{"compound": "ScBa3Te5", "space_group": "P63/mcm", "system": "n-type carriers", "method": "HSE06 with spin–orbit coupling", "Seebeck coefficient at 900 K (doping 1e+18 per cm³) [μV/K]": 3, "Seebeck coefficient at 900 K (doping 1e+19 per cm³) [μV/K]": 3, "Seebeck coefficient at 900 K (doping 1e+20 per cm³) [μV/K]": 4, "Seebeck coefficient at 900 K (doping 1e+21 per cm³) [μV/K]": 13}